Computed values

[DFT-r2SCAN] VFe2Pd8 (C2/m, no. 12): formation energy relative to the convex hull = 19 meV/atom, cohesive energy = 4.44 eV per atom, total density of states (TDOS) at E_F = 0.62 per eV per atom, bare Sommerfeld coefficient = 16.2 mJ/(mol K²), ρ = 10.59 g/cm3
[DFT-r2SCAN] Ba2Pd6GaP (R-3m): formation energy relative to the convex hull = 3 meV/atom, cohesive energy = 4.26 eV per atom, total density of states (TDOS) at E_F = 0.13 per eV per atom, bare Sommerfeld coefficient = 3.1 mJ/(mol K²), ρ = 7.97 g/cm3
[DFT-r2SCAN] Mg4Pt5Cu (P4/mmm, no. 123): formation energy relative to the convex hull = 20 meV/atom, cohesive energy = 4.68 eV per atom, total density of states (TDOS) at E_F = 0.26 per eV per atom, bare Sommerfeld coefficient = 6.1 mJ/(mol K²), ρ = 12.56 g/cm3, spin-orbit-corrected formation energy per atom = -0.725 eV per atom
[DFT-r2SCAN] Cu7Ag (C2/m, no. 12): formation energy relative to the convex hull = 58 meV/atom, cohesive energy = 3.71 eV per atom, total density of states (TDOS) at E_F = 0.28 per eV per atom, bare Sommerfeld coefficient = 5.36 mJ/(mol K²), ρ = 9.39 g/cm3